DFT results

- AuGaSn in F-43m, 197Au Mössbauer spectrum: r²SCAN Au Mössbauer ΔEQ 0.00 mm/s